Calculations on orthorhombic Ge5Ta2Ti4 (Ibam) with DFT (r2SCAN) yield a reflectance (450 nm) of 47 %, a reflectance (550 nm) of 52 %, a reflectance (633 nm) of 52 % and a reflectance (650 nm) of 52 %.
Calculations on Na4Ag (I41/a) with DFT (r2SCAN) yield a reflectance (450 nm) of 76 %, a reflectance (550 nm) of 85 %, a reflectance (633 nm) of 88 % and a reflectance (650 nm) of 88 %.
Calculations on hcp ruthenium (P63/mmc) with DFT (r2SCAN) yield a reflectance (450 nm) of 74 %, a reflectance (550 nm) of 72 %, a reflectance (633 nm) of 68 % and a reflectance (650 nm) of 68 %.
Calculations on tetragonal AsAuTe2 (P4/mmm) with r²SCAN+rVV10 yield a reflectance (450 nm) of 76 %, a reflectance (550 nm) of 80 %, a reflectance (633 nm) of 77 % and a reflectance (650 nm) of 77 %.